Calculated properties

Calculations on SiCP2 in Pmn21 with r2SCAN+D3(BJ) yield a unit cell volume of 116.3 Å³, a number of atoms in the cell of 8 and a volume per atom of 14.54 Å³. With DFT-r2SCAN, we obtain for Fe9Ni16Ag2Hg in P4/mmm a unit cell volume of 374.6 Å³ and a number of formula units Z of 1. With DFT-PBE, we obtain for TiH2 (titanium(II) hydride) in P63mc a conventional cell volume (6 atoms) of 44.34 Å³. With r2SCAN+rVV10, we obtain for CaAl2P2 in P63/mmc a volume of the unit cell (Z = 2) of 211.9 Å³ and a volume per atom of 21.19 Å³. Calculations on HgPbSSe in Pmm2 with DFT-PBEsol yield a cell volume V of 126.4 Å³, a number of atoms in the cell of 4 and a volume per atom of 31.61 Å³. Calculations on RhSn in C2/m with DFT-PBEsol yield a unit-cell volume (8 atoms) of 136.3 Å³ and a volume per atom of 17.03 Å³. Calculations on Ti4AuAsN2 in P-6m2 with DFT-PBEsol yield a cell volume V (Z = 1) of 102.4 Å³. Calculations on Ta3Nb2VN6 in P321 with PET-OMAD-S (machine-learned potential) yield a unit-cell volume of 131.8 Å³, a number of formula units Z of 1 and a volume per atom of 10.99 Å³. With DFT-PBE, we obtain for β′-MgAg a unit cell volume of 37.02 Å³ and a number of formula units Z of 1. Calculations on TlGaTe2 in I4/mcm with DFT (LDA) yield a unit cell volume of 453.6 Å³, a number of atoms in the cell of 16 and a volume per atom of 28.35 Å³. With PET-OMAD-S+D3(BJ) (machine-learned potential), we obtain for In2STe2 in Cm a unit cell volume (Z = 2) of 295.9 Å³. With MACE-MPA-0 (machine-learned potential), we obtain for MoP2 (molybdenum diphosphide) in C2/m a conventional cell volume of 177.7 Å³ and a number of formula units Z of 4.